Task: estimate the PBEsol+DMFT result for trigonal MoSe3TeZr in P3m1 (-1% (0001) biaxial strain).
Answer: electronic heat capacity coefficient γ 5.412 mJ/(mol K²)

Q: What does PBEsol+DMFT give for a (100) slab of tetragonal AgCaGeNi in P4/nmm (3.9 Å thick film)?
A: The electronic heat capacity coefficient γ is 7.492 mJ/(mol K²).

Task: estimate the PBEsol+DMFT result for the (111) surface of Fe in Fm-3m (7.9 Å film).
Answer: electronic heat capacity coefficient γ 12.22 mJ/(mol K²)

Task: estimate the PBEsol+DMFT result for Zr4CrS4 in I4/m.
Answer: electronic heat capacity coefficient γ 11.655 mJ/(mol K²)

Q: What does PBEsol+DMFT give for orthorhombic Ag3Ti2 in Cmcm?
A: The electronic heat capacity coefficient γ is 27.355 mJ/(mol K²).

Q: What does PBEsol+DMFT give for trigonal Nb2S8TiV in P-3m1?
A: The electronic heat capacity coefficient γ is 17.58 mJ/(mol K²).

Q: What does PBEsol+DMFT give for tetragonal Co4Ni4Pt in I4/mmm?
A: The electronic heat capacity coefficient γ is 214.29 mJ/(mol K²).

Task: estimate the PBEsol+DMFT result for tetragonal IrNi4PtRu2Si4 in I4mm.
Answer: electronic heat capacity coefficient γ 31.63 mJ/(mol K²)

Task: estimate the PBEsol+DMFT result for Zr2IrCo in R-3m.
Answer: electronic heat capacity coefficient γ 17.508 mJ/(mol K²)

Q: What does PBEsol+DMFT give for rhombohedral Ca4Co3Ir3Pb2 in R-3m (+1% (0001) biaxial strain)?
A: The electronic heat capacity coefficient γ is 201.0 mJ/(mol K²).

Q: What does PBEsol+DMFT give for tetragonal HfNNb2 in P4/nmm?
A: The electronic heat capacity coefficient γ is 6.680 mJ/(mol K²).

Task: estimate the PBEsol+DMFT result for tetragonal Ag2MoTe4 in P-42m.
Answer: electronic heat capacity coefficient γ 0.896 mJ/(mol K²)